Computed values

rVV10 gives NbSe2 (niobium diselenide) in #205 a unit cell volume of 271.1 Å³, a number of atoms in the cell of 12 and a volume per atom of 22.59 Å³.

GGA-PBE predicts that HfZrPdAl in #216 has a unit cell volume of 297.0 Å³, a number of formula units Z of 4 and a volume per atom of 18.56 Å³.

r²SCAN predicts that MgGeN2 in Pmc21 has a unit cell volume of 93.52 Å³, a number of atoms in the cell of 8 and a volume per atom of 11.69 Å³.

HSE predicts that Sc2GeSb in R-3m has a unit cell volume (hexagonal axes, 12 atoms) of 276.3 Å³.

GGA-PBEsol gives In2GaAlAs3P in #8 a unit cell volume of 394.0 Å³, a number of formula units Z of 2 and a volume per atom of 24.63 Å³.

r²SCAN gives VO (vanadium monoxide) in #59 a unit cell volume of 38.88 Å³ and a number of atoms in the cell of 4.

PET-OMAD-S (machine-learned potential) gives antiperovskite Ti3InC a unit cell volume (5 atoms) of 74.04 Å³ and a volume per atom of 14.81 Å³.

PET-OMAD-S (machine-learned potential) gives BiSbSTe2 in #8 a unit cell volume (Z = 4) of 601.5 Å³.